Computed values

tetragonal HfSiS(001)/tetragonal zinc tin phosphide (100) interface by r2SCAN+rVV10 => shortest nearest-neighbour distance across the interface 2.15 angstrom, interface dipole potential 0.0783 eV
BiHfSn (P4/nmm, #129) by r2SCAN+rVV10 => occupation n_5d per Hf atom 3.1, centroid of the occupied Hf 5d PDOS (EF = 0) -1.95 eV, occupation n_5s per Sn atom 1.3, centroid of the occupied Sn 5s PDOS (EF = 0) -7.68 eV, occupation n_5p per Sn atom 2.7, occupation n_6s per Bi atom 1.7